tetragonal Au1 Cs5 Se2 (P4/nmm)
functional: DFT-HSE06
calculated band gap: 2.41 eV

monoclinic N3 Nb2 Ti1 (C2/m)
functional: DFT-PBE
bulk modulus B: 296 GPa

Cs2NiBr6 (Fm-3m)
functional: r2SCAN+rVV10
magnetization M: 0.00 μB/atom

monoclinic CoSeO3·H2O (P21), double counting: following, kelvin: 600
functional: PBEsol+DMFT at 600 K
magnetic-ion character at the poorer band edge in DMFT, set to 0 if gapless or if a wide band determines the gap: 22 %
mean long-time local moment on cobalt in dynamical mean-field theory: 2.9 μ_B

Cu2SbAsS4 (P21/c)
functional: DFT-r2SCAN
volume: 20.1 Å³/atom

cubic Al1 Rh3 Y1 (Pm-3m)
functional: DFT (LDA)
remark: without LO-TO splitting
maximum zone-center phonon frequency (no LO-TO splitting): 537 1/cm

cubic Cl2 O3 Ti2 (I213)
functional: DFT-r2SCAN
calculated band gap: 3.73 eV

tetragonal As3 Na2 Rb1 Zn3 (P4/nmm)
functional: DFT-r2SCAN
magnetization M: 0.00 μB/atom

tetragonal Nb9 Se1 (P4/nmm), non-spin-polarized
functional: r2SCAN+rVV10
density: 8.33 g cm⁻³
cohesive energy: 6.55 eV atom⁻¹
density of states at the Fermi level: 1.07 per eV per atom

ZrSiO4 (I41/amd)
functional: DFT-r2SCAN
shear modulus G: 106 GPa
Young's modulus (Y): 276 GPa
expt.: shear modulus = 109 GPa (zircon, single crystal, 298 K, isotropic average, nonmetamict), Young's modulus = 226 GPa (zircon, ceramic, sintered product)

trigonal S2 Sc1 Se2 V1 (P3m1), neutral S antisite on the Se site (next to 3 Sc), vs. pure elements, 24 atoms/cell
functional: DFT (LDA)
remark: doubtful: it includes the strain energy of another functional's geometry
formation enthalpy: -0.07 eV

monoclinic Dy5 S6 (C2/m)
functional: DFT-r2SCAN
transparency bandwidth above the lowest plasmon energy: 1.09 eV
width of the energy window where the principal components of Re ε differ in sign: 0.00 eV
CIELAB chroma C*_ab: 58
lightness index L*: 54
redness (a*): 41
color coordinate b*: 41

zirconium tin carbide MAX phase
functional: DFT-r2SCAN
lowest principal value of ρ_e-ph at 300 K from the r2SCAN functional: 14.12 micro-ohm cm
resistivity anisotropy ρ_max/ρ_min (r2SCAN): 2.09
Ziman resistivity ρ_e-ph at T = 77 K (r²SCAN): 2.56 micro-ohm cm
phonon-limited TCR at 300 K: 0.38 % per K
Drude relaxation time at 300 K (r2SCAN): 11.7 fs
unscreened plasma frequency ω_p from the r²SCAN functional: 4.94 eV

GaAs incorporating 20% GaP and 10^19.3 beryllium atoms per cm³, grown at 1000 °C with anion share 0.45 under a hydrogen pressure of 10^−1 bar and subsequently heat-treated at 550 °C
functional: r2SCAN
log10 of the solubility limit in cm⁻³: 20.88
supersaturation in energy terms: -0.755 eV

trigonal Ag1 Al3 Cu1 (P3m1)
functional: SevenNet-l3i5 (machine-learned potential)
bulk modulus B: 85 GPa

orthorhombic Ag1 I1 K2 O6 (Cmmm)
functional: DFT-r2SCAN
density: 4.69 g cm⁻³
decomposition energy (negative if stable): 97 meV atom⁻¹
cohesive energy: 3.05 eV atom⁻¹